Simulation summary

NaAcSn2Br8 [#10], Mössbauer hyperfine parameters of 119Sn by r²SCAN+rVV10 → Sn Mössbauer shift δ (w.r.t. CaSnO3 or SnO2) 4.22 mm/s, electric quadrupole splitting at the tin nucleus 0.24 mm/s, V_zz(Sn) -2.81 ×10²¹ V/m², tin electric field gradient (EFG) asymmetry parameter 0.40
MnFeNiSn [#216], Mössbauer hyperfine parameters of 119Sn by DFT-r2SCAN → Sn Mössbauer shift δ (w.r.t. CaSnO3 or SnO2) 1.28 mm/s, electric quadrupole splitting at the tin nucleus 0.01 mm/s, V_zz(Sn) -0.113 ×10²¹ V/m², tin electric field gradient (EFG) asymmetry parameter 0.00
V6SnP [#200], Mössbauer hyperfine parameters of 119Sn by DFT-r2SCAN → Sn Mössbauer shift δ (w.r.t. CaSnO3 or SnO2) 1.45 mm/s, electric quadrupole splitting at the tin nucleus 0.00 mm/s
AcBiSnO6 [P-31c], 119Sn Mössbauer spectrum by DFT-r2SCAN → Sn Mössbauer shift δ (w.r.t. CaSnO3 or SnO2) 0.16 mm/s, electric quadrupole splitting at the tin nucleus -0.25 mm/s, V_zz(Sn) 3.02 ×10²¹ V/m², tin electric field gradient (EFG) asymmetry parameter 0.00
SrSn2Cl6·5H2O [C2/c], 119Sn Mössbauer spectrum by r²SCAN+rVV10 → Sn Mössbauer shift δ (w.r.t. CaSnO3 or SnO2) 3.98 mm/s, electric quadrupole splitting at the tin nucleus 0.84 mm/s, V_zz(Sn) -9.75 ×10²¹ V/m², tin electric field gradient (EFG) asymmetry parameter 0.46
CaSn2Ge [#123], Mössbauer hyperfine parameters of 119Sn by DFT-r2SCAN → Sn Mössbauer shift δ (w.r.t. CaSnO3 or SnO2) 2.54 mm/s, electric quadrupole splitting at the tin nucleus -1.08 mm/s, V_zz(Sn) 12.9 ×10²¹ V/m², tin electric field gradient (EFG) asymmetry parameter 0.26
Ba2RhSn [#160], Mössbauer hyperfine parameters of 119Sn by r²SCAN+rVV10 → Sn Mössbauer shift δ (w.r.t. CaSnO3 or SnO2) 1.92 mm/s
Cu2AuSnSe4 [#121], Mössbauer hyperfine parameters of 119Sn by DFT-r2SCAN → Sn Mössbauer shift δ (w.r.t. CaSnO3 or SnO2) 1.97 mm/s, electric quadrupole splitting at the tin nucleus 0.21 mm/s, V_zz(Sn) -2.57 ×10²¹ V/m², tin electric field gradient (EFG) asymmetry parameter 0.00
NaTiSnCl6 [#15], Mössbauer hyperfine parameters of 119Sn by r²SCAN+rVV10 → Sn Mössbauer shift δ (w.r.t. CaSnO3 or SnO2) 4.34 mm/s, electric quadrupole splitting at the tin nucleus 0.17 mm/s, V_zz(Sn) -2.01 ×10²¹ V/m², tin electric field gradient (EFG) asymmetry parameter 0.20
Ga2Sn [#139], Mössbauer hyperfine parameters of 119Sn by DFT-r2SCAN → Sn Mössbauer shift δ (w.r.t. CaSnO3 or SnO2) 2.80 mm/s, electric quadrupole splitting at the tin nucleus 0.11 mm/s, V_zz(Sn) -1.29 ×10²¹ V/m², tin electric field gradient (EFG) asymmetry parameter 0.00